Calculated properties

La2NBi, (100) thin film, around 7 angstroms thick, outermost lanthanum swapped out for indium; LDA; theoretical VBM–CBM gap: 0.00 eV